non-crystalline 79Al2O3-21Y2O3 (mol%) | r²SCAN+rVV10 (remark: a learned potential made the glass) | phonon entropy at room temperature: 1.79 k_B per atom | zero-point energy per atom: 84.7 meV atom⁻¹
non-crystalline 83.5Al2O3-16.5MgO (mol%) | r²SCAN+rVV10 (remark: a learned potential made the glass) | phonon entropy at room temperature: 1.58 k_B per atom | zero-point energy per atom: 90.1 meV atom⁻¹
non-crystalline 29Al2O3-55.1HfO2-15.9La2O3 (mol%) | r²SCAN+rVV10 (remark: a learned potential made the glass) | phonon entropy at room temperature: 2.29 k_B per atom | zero-point energy per atom: 72.5 meV atom⁻¹
non-crystalline Ge35Si26Se39 | r²SCAN+rVV10 (remark: a learned potential made the glass) | phonon entropy at room temperature: 4.05 k_B per atom | zero-point energy per atom: 36.9 meV atom⁻¹
non-crystalline Ge23Sb18Se59 | r²SCAN+rVV10 (remark: a learned potential made the glass) | phonon entropy at room temperature: 5.06 k_B per atom | zero-point energy per atom: 25.1 meV atom⁻¹
a-Fe56Co19B15W10 | r²SCAN (remark: a learned potential made the glass) | phonon entropy at room temperature: 3.22 k_B per atom | zero-point energy per atom: 45.4 meV atom⁻¹
non-crystalline Ge31Te48Se21 | r²SCAN+rVV10 (remark: a learned potential made the glass) | phonon entropy at room temperature: 5.41 k_B per atom | zero-point energy per atom: 22.8 meV atom⁻¹
amorphous Hf62Al22Si8Zr8 oxide | r²SCAN+rVV10 (remark: a learned potential made the glass) | phonon entropy at room temperature: 2.20 k_B per atom | zero-point energy per atom: 75.1 meV atom⁻¹